Simulation summary

crystal, symmetry, expt., method, net magnetic moment μ [μ_B/atom]
V2Co3O8, R-3m, -, r2SCAN+U, 0.69
α-NaFeO2-type BiKSe2, -, -, DFT-r2SCAN, 0.00
PdCoCs2O4, C2/m, -, r2SCAN+U+rVV10, 0.00
NiMnF6, R-3, "saturation moment per atom 0.569 μB (LiSbF6 type, 4.2 K, magnetization vs 1/H)", revPBE0, 0.62
Ce5LiS8, I-4, -, DFT-r2SCAN, 0.36
NiCo2RuGe2, P3m1, -, DFT-PBEsol, 0.15
Sn12Fe4ThSr3, Pm-3n, -, DFT-r2SCAN, 0.00
Cu7S4, P1, -, DFT-r2SCAN, 0.00
Zr4Cs2O9, R-3m, -, r2SCAN+rVV10, 0.00
Cu3MgCo4O12, Im-3, -, r2SCAN+U, 0.02
Sn2Ta3C2, P63/mmc, -, DFT-r2SCAN, 0.00
CuPbOSe, I4/mmm, -, DFT-r2SCAN, 0.00